DFT results

TaNb2CrN2 (P4/nmm) was studied in MACE-MPA-0 (machine-learned potential), where its cell volume V equals 147.8 Å³ and its number of formula units Z equals 2.